Calculated properties

Q: What does DFT (r2SCAN) give for an isolated Cu impurity in SrRh2Ga2 (space group #70) (remark: it replaces Rh)?
A: The ΔH_soln (at solute saturation) is 0.55 eV and the volume change ΔV is -1.0 Å³ per solute atom.

Q: What does PBE0 give for a defect pair of Hf-site Ca and Hf-site Si in monoclinic HfO2 (remark: some electrons of Ca_Hf–Si_Hf(-3) may be the host's own)?
A: The binding energy (Ca_Hf²⁻ + Si_Hf¹⁻ ⇌ (Ca_Hf-Si_Hf)³⁻, isolated defects minus complex) is 0.21 eV.

Task: estimate the DFT (PBEsol) result for ordered MgS0.25Te0.75 (space group #8) (+2% biaxial strain parallel to (001), zero out-of-plane strain).
Answer: theoretical lowest direct band-gap energy E_dir 1.725 eV

Q: What does DFT (r2SCAN) give for Cu2MgTiSe4 (space group #121)?
A: The number of electrons in occupied 3d states per Cu atom is 9.8, the barycentre of the filled part of the Cu 3d band referenced to the valence band edge E_v is -1.63 eV, the number of electrons in occupied 3d states per Ti atom is 2.6, the barycentre of the filled part of the Ti 3d band referenced to the valence band edge E_v is -2.35 eV, the number of electrons in occupied 4p states per Se atom is 4.9 and the barycentre of the filled part of the Se 4p band referenced to the valence band edge E_v is -3.18 eV.

Task: estimate the r2SCAN+rVV10 result for Ca4Bi6O13 (space group Amm2).
Answer: ρ 7.33 g/cc, energy relative to competing phases -3 meV/atom and E_coh 4.70 eV per atom

Task: estimate the r2SCAN+U result for ZnMnCr2F8 (space group #12).
Answer: net spin moment 0.2 μ_B/atom

Q: What does DFT (r2SCAN) give for MgScIrSi (space group #216)?
A: The effective mass of electrons is 0.33 m₀.

Task: estimate the DFT (PBEsol) result for Y3GaSe2 (space group #71) ((001) biaxial strain, ε = +1%).
Answer: N(E) within ~0.2 eV of E_F 0.237 states/eV per atom, E_strain 2.011 meV/atom and average in-plane normal stress (+ tensile, − compressive) 1.352 GPa

Q: What does r2SCAN shifted to the HSE06 gap give for NaH3Se2O6 (space group #14)?
A: The refractive index along the b axis at 589 nm is 1.68, the index of refraction at 14° to the a-axis for a wavelength of 589 nm is 1.75 and the refractive index at 589 nm at 42° to the c axis is 1.81.

Task: estimate the DFT (r2SCAN) result for Cu6ZnGe (space group P-6m2).
Answer: superconducting critical temperature T_c at μ* = 0.10 0.00 K and superconducting critical temperature T_c at μ* = 0.16 0.00 K

Q: What does DFT (r2SCAN) give for CaIr2Al4 (space group #62)?
A: The number of electrons in occupied 5d states per Ir atom is 8.3, the occupied Ir 5d band centre relative to E_F is -2.96 eV, the number of electrons in occupied 3p states per Al atom is 2.1 and the occupied Al 3p band centre relative to E_F is -3.48 eV.

Task: estimate the DFT (r2SCAN) result for interstitial B in Sc3GeN2 (space group P63/mmc).
Answer: binding energy of a single interstitial B atom -1.01 eV, volume occupied by a single inserted B atom 1.3 Å3 and change in total magnetic moment of the cell on adding one B atom 0.00 μB